First-principles data

| formula | space group | theory | absolute difference between majority- and minority-spin VBM energies [eV] | width of the fully spin-polarized energy window above the CBM [eV] |
|---|---|---|---|---|
| C12H11Cl2MnN5O | Cc | r²SCAN+rVV10 | 1.33 | 0.15 |
| Cs3ReCl8 | P63mc, hexagonal | r²SCAN+rVV10 | 0.33 | 1.05 |